Calculated properties

SevenNet-l3i5+D3(BJ) (machine-learned potential) predicts that tetragonal CO2 [P4_2/mnm] has a unit-cell volume of 86.04 Å³, a number of formula units Z of 2 and a volume per atom of 14.34 Å³. PET-MAD-S 1.6 (machine-learned potential) predicts that SrIn2PbCl6 [R3] has a unit cell volume (hexagonal axes, Z = 3) of 1013 Å³. r²SCAN+rVV10 gives rhombohedral In3AlSe4 [R3m] a unit cell volume (hexagonal axes) of 1360 Å³, a number of formula units Z of 6 and a volume per atom of 28.34 Å³. r2SCAN predicts that monoclinic InWO4F [C2/m] has a unit cell volume of 481.0 Å³ and a number of atoms in the cell of 28. r2SCAN predicts that monoclinic Ca3AgSi3 [C2/m] has a unit cell volume (Z = 4) of 631.4 Å³ and a volume per atom of 22.55 Å³. r²SCAN+rVV10 predicts that monoclinic Ba3V4O13 [C2/c] has a unit-cell volume (80 atoms) of 1315 Å³. r2SCAN gives ReNF [P21/c] a cell volume of 135.7 Å³, a number of formula units Z of 4 and a volume per atom of 11.31 Å³. r2SCAN gives Rb2LiAgCl4 [I-42d] a unit cell volume (32 atoms) of 857.6 Å³. PBEsol predicts that tetragonal TiTa4Co5 [P4/mmm] has a cell volume V (Z = 1) of 134.1 Å³. r2SCAN gives tetragonal V4Os [P4_2/m] a unit-cell volume of 538.0 Å³ and a number of formula units Z of 8. PBEsol predicts that CdMgZn2O4 [Amm2] has a volume of the conventional unit cell of 215.4 Å³, a number of atoms in the cell of 16 and a volume per atom of 13.46 Å³. PBEsol gives Nb4B2SnTe [P-6m2] a cell volume (8 atoms) of 129.7 Å³ and a volume per atom of 16.21 Å³. TPSS predicts that MgSnBi2 [I-42d] has a conventional cell volume (16 atoms) of 616.7 Å³. r²SCAN+rVV10 gives cubic Zn4Sn5Bi6Te [F-43m] a unit cell volume of 2130 Å³, a number of atoms in the cell of 64 and a volume per atom of 33.28 Å³. r2SCAN predicts that tetragonal NaPtPS4 [I4/mcm] has a unit cell volume (Z = 4) of 666.5 Å³. optB88-vdW gives orthorhombic KCN [Pmmn] a unit cell volume (Z = 2) of 131.9 Å³. PET-OMAD-S (machine-learned potential) gives tetragonal ordered In0.4Ga0.4Al0.2Sb [I-4m2] a volume of the conventional unit cell (20 atoms) of 619.4 Å³. vdW-DF-cx predicts that TiZrO4 [I-4m2] has a volume of the unit cell of 154.6 Å³ and a number of formula units Z of 2. r²SCAN+rVV10 gives monoclinic C2H3N3S [P2_1/c] a conventional cell volume (36 atoms) of 388.1 Å³. r²SCAN+rVV10 gives rhombohedral AgCoS2 [R-3m] a unit cell volume (hexagonal axes, 12 atoms) of 203.1 Å³. r2SCAN gives monoclinic Sr5Sn2 [C2/c] a unit cell volume (28 atoms) of 1186 Å³ and a volume per atom of 42.37 Å³. r2SCAN predicts that orthorhombic Ir2RuPtSi8 [Pmm2] has a volume of the conventional unit cell (12 atoms) of 183.7 Å³. r²SCAN+U predicts that triclinic Li4Ni3Ti3Sb2O16 [P1] has a unit cell volume (56 atoms) of 581.3 Å³. PBEsol gives orthorhombic WMoO6 [Cmmm] a cell volume of 719.3 Å³ and a number of formula units Z of 6.